Simulation summary

r²SCAN, harmonic gives Mn2Co3Si (P-3m1) an ω_upper/ω_lower of the lowest phonon gap (r2SCAN, 1 if none) of 1, a ZPVE (r²SCAN) of 47.2 meV/atom and a lattice vibrational entropy (r2SCAN, T = 298 K) of 134.4 J/(mol K).

r²SCAN predicts that LaMg2Ni9 (R-3m) has a phonon entropy S_ph(50 K) of 25 J/(mol K), a phonon entropy S_ph(100 K) of 106 J/(mol K), a phonon entropy S_ph(200 K) of 258 J/(mol K), a phonon entropy S_ph(298 K) of 365 J/(mol K), a phonon entropy S_ph(600 K) of 566 J/(mol K) and a phonon entropy S_ph(1000 K) of 718 J/(mol K).

r²SCAN+rVV10 gives MgGaAlTe₃Se (P1) a constant-volume heat capacity at 50 K of 65.8 J/(mol K), a constant-volume heat capacity at 100 K of 113.4 J/(mol K), a constant-volume heat capacity at 200 K of 151.9 J/(mol K), a constant-volume heat capacity at 298 K of 163.8 J/(mol K), a constant-volume heat capacity at 600 K of 171.5 J/(mol K) and a constant-volume heat capacity at 1000 K of 173.6 J/(mol K).

r²SCAN predicts that Ti₂P (I4/mmm) has a formation energy relative to the convex hull of 30 meV/atom, a cohesive energy of the solid of 5.39 eV/atom, a DOS(E_F) of 0.55 per eV per atom, a bare Sommerfeld coefficient of 3.87 mJ/(mol K²) and a density of 4.78 g/cm3. In the lab, Ti2P (phase not stated) shows a density of 4.67 g/cm³ (X-ray).

r²SCAN predicts that GaHfTa2N2 (P63/mmc) has a formation energy relative to the convex hull of 120 meV/atom, a cohesive energy of the solid of 6.86 eV/atom, a DOS(E_F) of 0.40 per eV per atom, a bare Sommerfeld coefficient of 5.70 mJ/(mol K²), a density of 13.48 g/cm3 and an energy of formation including the spin-orbit interaction of -1.079 eV/atom.

r²SCAN predicts that Ba₁₄Au₆N₃ (P3m1) has a formation energy relative to the convex hull of 31 meV/atom, a cohesive energy of the solid of 3.38 eV/atom, a DOS(E_F) of 0.55 per eV per atom, a bare Sommerfeld coefficient of 30.1 mJ/(mol K²), a density of 6.12 g/cm3 and an energy of formation including the spin-orbit interaction of -0.622 eV/atom.

r²SCAN+rVV10 predicts that K₄Cu₂SbAs (Amm2) has a constant-volume heat capacity at 50 K of 100.0 J/(mol K), a constant-volume heat capacity at 100 K of 158.4 J/(mol K), a constant-volume heat capacity at 200 K of 187.2 J/(mol K), a constant-volume heat capacity at 298 K of 193.6 J/(mol K), a constant-volume heat capacity at 600 K of 198.4 J/(mol K) and a constant-volume heat capacity at 1000 K of 199.2 J/(mol K).

r²SCAN+U predicts that Pb₈MnSi₆O₂₁ (R3̄c) has a constant-volume heat capacity at 50 K of 191 J/(mol K), a constant-volume heat capacity at 100 K of 349 J/(mol K), a constant-volume heat capacity at 200 K of 544 J/(mol K), a constant-volume heat capacity at 298 K of 659 J/(mol K), a constant-volume heat capacity at 600 K of 810 J/(mol K) and a constant-volume heat capacity at 1000 K of 864 J/(mol K).

PBEsol+DMFT predicts that NiAl₃ (nickel trialuminide) (Pmmm) has an electronic specific heat coefficient of 3.932 mJ/(mol K²).

r²SCAN gives BaCa₂Al₂Ge₂ (Immm) a formation energy relative to the convex hull of 11 meV/atom, a cohesive energy of the solid of 3.61 eV/atom, a DOS(E_F) of 0.28 per eV per atom, a bare Sommerfeld coefficient of 4.69 mJ/(mol K²) and a density of 3.63 g/cm3.

r²SCAN gives V₃WFe₂ (Cmmm) a formation energy relative to the convex hull of 61 meV/atom, a cohesive energy of the solid of 5.26 eV/atom, a DOS(E_F) of 0.73 per eV per atom, a bare Sommerfeld coefficient of 10.38 mJ/(mol K²), a density of 9.35 g/cm3 and an energy of formation including the spin-orbit interaction of -0.036 eV/atom.

PBEsol+DMFT gives a film, in (100) orientation, of Lu₂Ni₂In (approximately 7 Å thick, with Y on the outermost Lu sites) an electronic specific heat coefficient of 7.715 mJ/(mol K²).

r²SCAN predicts that NbMnNiPt (Pmmm) has a formation energy relative to the convex hull of 95 meV/atom, a cohesive energy of the solid of 5.41 eV/atom, a DOS(E_F) of 0.30 per eV per atom, a bare Sommerfeld coefficient of 2.84 mJ/(mol K²), a density of 11.95 g/cm3 and an energy of formation including the spin-orbit interaction of -0.410 eV/atom.

r²SCAN gives ScMgCuAu (F4̄3m) a formation energy relative to the convex hull of 30 meV/atom, a cohesive energy of the solid of 3.76 eV/atom, a DOS(E_F) of 0.52 per eV per atom, a bare Sommerfeld coefficient of 4.88 mJ/(mol K²), a density of 7.95 g/cm3 and an energy of formation including the spin-orbit interaction of -0.519 eV/atom.

r²SCAN gives Cu2Si2As3P (C2) a constant-volume heat capacity at 50 K of 48.0 J/(mol K), a constant-volume heat capacity at 100 K of 102.4 J/(mol K), a constant-volume heat capacity at 200 K of 158.4 J/(mol K), a constant-volume heat capacity at 298 K of 178.4 J/(mol K), a constant-volume heat capacity at 600 K of 193.6 J/(mol K) and a constant-volume heat capacity at 1000 K of 197.6 J/(mol K).

r²SCAN gives MgZrAs₂ (R3̄m) a formation energy relative to the convex hull of 35 meV/atom, a cohesive energy of the solid of 4.26 eV/atom, a DOS(E_F) of 0.17 per eV per atom, a bare Sommerfeld coefficient of 1.56 mJ/(mol K²) and a density of 5.29 g/cm3.

r²SCAN gives Zr₂CoNi (P2₁/m) a formation energy relative to the convex hull of 57 meV/atom, a cohesive energy of the solid of 5.52 eV/atom, a DOS(E_F) of 0.86 per eV per atom, a bare Sommerfeld coefficient of 8.08 mJ/(mol K²) and a density of 7.62 g/cm3.

PBEsol+DMFT predicts that the (110) surface of Hf2ZrCoCu2Al3 (Amm2) (5.6 Å film) has an electronic specific heat coefficient of 19.584 mJ/(mol K²).

r²SCAN gives Hf₅Si₃ (P6₃/mcm) a formation energy relative to the convex hull of 38 meV/atom, a cohesive energy of the solid of 6.51 eV/atom, a DOS(E_F) of 0.36 per eV per atom, a bare Sommerfeld coefficient of 6.80 mJ/(mol K²), a density of 11.05 g/cm3 and an energy of formation including the spin-orbit interaction of -0.788 eV/atom. Experiment gives it a density of 10.83 g/cm³ (Mn5Si3 type) and a formation enthalpy of -559 kJ/mol (298 K).

r²SCAN predicts that Ba₂Co₁₂Si₇ (P6̄) has a formation energy relative to the convex hull of 207 meV/atom, a cohesive energy of the solid of 4.59 eV/atom, a DOS(E_F) of 0.66 per eV per atom, a bare Sommerfeld coefficient of 32.6 mJ/(mol K²) and a density of 6.91 g/cm3.

r²SCAN predicts that Fe₆CN₂ (C2/m) has a formation energy relative to the convex hull of 137 meV/atom, a cohesive energy of the solid of 4.96 eV/atom, a DOS(E_F) of 0.53 per eV per atom, a bare Sommerfeld coefficient of 11.16 mJ/(mol K²) and a density of 6.93 g/cm3.

PET-OMAD-S (machine-learned potential) predicts that RuCu (P4/mmm) has a lowest zone-centre optic mode frequency (negative when imaginary) of 148.2 1/cm, an average linear thermal expansion coefficient at 300 K of 7.898 ×10⁻⁶ K⁻¹, a Gruneisen gamma at 300 K of 1.675, a heat capacity at constant pressure (300 K) of 47.92 J/(mol K) and an entropy S at T = 298.15 K of 67.96 J/(mol K).

PBEsol+DMFT predicts that La₂Rh₃Hg (R3̄m) has an electronic specific heat coefficient of 12.534 mJ/(mol K²).

PET-OMAD-S (machine-learned potential) predicts that Sc₂InAlN₄ (R3̄m) has a lowest zone-centre optic mode frequency (negative when imaginary) of 117.5 1/cm, an average linear thermal expansion coefficient at 300 K of 9.341 ×10⁻⁶ K⁻¹, an in-plane (⊥ c) coefficient of linear thermal expansion at 300 K of 10.47 ×10⁻⁶ K⁻¹, a CTE ∥ c at 300 K of 7.074 ×10⁻⁶ K⁻¹, a Gruneisen gamma at 300 K of 1.947 and a heat capacity at constant pressure (300 K) of 156.08 J/(mol K).